First-principles data

With r²SCAN+rVV10, we obtain for AsBa2BiSn in P21/m, no. 11 a colour CIELAB (L*) of 68, a colour CIELAB (a*) of 2, a colour CIELAB (b*) of -4 and a colour CIELAB (C*) of 4.

With r2SCAN, we obtain for ReTiW in Cmcm, no. 63 a colour CIELAB (L*) of 80, a colour CIELAB (a*) of 1, a colour CIELAB (b*) of 3 and a colour CIELAB (C*) of 3.

Calculations on Ir4V3W in Cmmm, no. 65 with r2SCAN yield a colour CIELAB (L*) of 82, a colour CIELAB (a*) of -1, a colour CIELAB (b*) of -1 and a colour CIELAB (C*) of 2.

Calculations on Ag2O7Ru2 in Fd-3m, no. 227 with r2SCAN yield a colour CIELAB (L*) of 73, a colour CIELAB (a*) of -3, a colour CIELAB (b*) of 16 and a colour CIELAB (C*) of 16.

With r2SCAN, we obtain for BiSc4Se2 in Cmcm, no. 63 a colour CIELAB (L*) of 70, a colour CIELAB (a*) of 2, a colour CIELAB (b*) of 12 and a colour CIELAB (C*) of 12.

Calculations on Zr6CoPd in I4/mmm with r2SCAN yield a colour CIELAB (L*) of 81, a colour CIELAB (a*) of 2, a colour CIELAB (b*) of 4 and a colour CIELAB (C*) of 5.

Calculations on NiRh2Zn3Zr3 in P-62m, no. 189 with r2SCAN yield a colour CIELAB (L*) of 81, a colour CIELAB (a*) of -3, a colour CIELAB (b*) of 2 and a colour CIELAB (C*) of 4.

Calculations on AlIn2Mg3 in Cmmm, no. 65 with r2SCAN yield a colour CIELAB (L*) of 93, a colour CIELAB (a*) of 0.00, a colour CIELAB (b*) of -2 and a colour CIELAB (C*) of 2.

With r2SCAN, we obtain for GeN2Zr4 in Cmcm, no. 63 a colour CIELAB (L*) of 76, a colour CIELAB (a*) of 0.00, a colour CIELAB (b*) of 9 and a colour CIELAB (C*) of 9.

Calculations on Ga2InY2 in P4/mbm, no. 127 with r2SCAN yield a colour CIELAB (L*) of 76, a colour CIELAB (a*) of 1, a colour CIELAB (b*) of -5 and a colour CIELAB (C*) of 5.

Calculations on Co2Si2Tm in I4/mmm, no. 139 with r2SCAN yield a colour CIELAB (L*) of 72, a colour CIELAB (a*) of 6, a colour CIELAB (b*) of 5 and a colour CIELAB (C*) of 7.

With r2SCAN, we obtain for MoNiRh in Imm2 a colour CIELAB (L*) of 84, a colour CIELAB (a*) of 1, a colour CIELAB (b*) of -1 and a colour CIELAB (C*) of 2.